DFT results

Within PBEsol, Lu5 Sn3 (P6_3/mcm) is found to have a conventional cell volume (16 atoms) of 405.8 Å³. Within r²SCAN, Ru3 Ta2 (I4/mmm) is found to have a conventional cell volume (10 atoms) of 156.1 Å³ and a volume per atom of 15.61 Å³. Within r²SCAN, Ga1 Mo1 W2 (P4/nmm) is found to have a conventional cell volume of 124.2 Å³ and a number of formula units Z of 2. Within HSE12s, Eu2Zn2GeSn (P-6m2) (remark: doubtful: it relaxed to a cell whose proportions differ from the given one's by over 8%) is found to have a conventional cell volume of 157.8 Å³ and a number of formula units Z of 1. Within r2SCAN+rVV10, TlF (P4/nmm) is found to have a conventional cell volume (4 atoms) of 81.40 Å³. Within PET-OMAD-S (machine-learned potential), MgHg2S3 (Cmc21) is found to have a conventional cell volume (24 atoms) of 582.6 Å³. Within r²SCAN, MnPt3O6 (Cmmm) is found to have a conventional cell volume (20 atoms) of 228.0 Å³. half-Heusler LaPdBi was studied in optB86b-vdW, where its conventional cell volume (12 atoms) equals 327.7 Å³.